Calculated properties

Nb1 Ni2 S3 (P2₁/m) | r2SCAN+rVV10 | mean atoms-in-molecules (AIM) basin volume for Ni 11.2 Å^3 | mean atoms-in-molecules (AIM) basin volume for Nb 12.4 Å^3 | mean atoms-in-molecules (AIM) basin volume for S 22.4 Å^3
Cu1 Rh5 Ti6 (Immm) | r2SCAN meta-GGA | closest Ti–Rh contact distance 2.64 Å | closest Ti–Cu contact distance 2.67 Å
KW6O14(PO4)2 (Pm) | r2SCAN+U | mean Bader charge on potassium atoms 0.89 e | mean Bader charge on tungsten atoms 3.12 e | mean Bader charge on phosphorus atoms 3.91 e | mean Bader charge on oxygen atoms -1.25 e
Pd8 Se2 Te1 (C2/m) | r2SCAN meta-GGA | interband part of Im ε(ω) at a photon energy of 3 eV 11 | interband part of Im ε(ω) at a photon energy of 5 eV 6.0
SrRuAl4 (Pmma) | r2SCAN meta-GGA | absolute value of the nuclear quadrupole coupling constant of ruthenium 28.1 MHz | highest Ru NQR frequency 8.34 MHz
nepheline (K₀.₂₅Na₀.₇₅AlSiO₄) | r2SCAN+SOC | valence-band spin-splitting energy 0.00 meV | conduction-band spin splitting 0.00 meV
ordered PdSnTe₂.₅Se₁.₅ (P1) | DFT (PBEsol) | DOS within ~0.4 eV of EF 0.513 states/eV per atom | ΔH_mix relative to PdSnSe₄ (P21/c) and PdSnTe₄ (P21/c) 11.90 meV atom⁻¹
Hf1 Ta1 W1 (Imma) | r2SCAN meta-GGA | electronic density of states at the Fermi level N(EF) 1.15 per eV per atom
C₈H₆N₂O₂ (P1̄) | r2SCAN+rVV10 | convex hull distance ΔE_hull 299 meV atom⁻¹ | cohesive energy (E_coh) 5.20 eV/atom | calculated density 1.56 g/cc
Lu2 O4 (C2/m), T = 300 K | r2SCAN meta-GGA | intragrain lattice thermal conductivity along a for a grain size of 100 nm 13 W/(m·K) | lattice thermal conductivity along the b axis within a single 100 nm grain 12 W/(m·K) | lattice thermal conductivity along the c axis within a single 100 nm grain 9.4 W/(m·K)
ordered AgIn₀.₅Ga₀.₅O₂ (P3̄m1), gallium vacancy (V_Ga), μi fixed by the host's decomposition phases | r2SCAN with HSE06 band edges (remark: further charges may be stable) | defect formation energy at mid-gap 4.49 eV
Hf1 Ru1 Sc4 (P4/mmm) | r2SCAN meta-GGA | calculated band gap in the presence of spin-orbit coupling 0.00 eV